PBEsol gives CFTSe (Cu2FeSnSe4) (No. 121) a cell volume of 355.5 Å³, a number of atoms in the cell of 16 and a volume per atom of 22.22 Å³. HISS gives RbFeSe2 (No. 119) (remark: not the ground state; doubtful: the cell isn't fully relaxed) a cell volume (Z = 2) of 231.3 Å³ and a volume per atom of 28.91 Å³.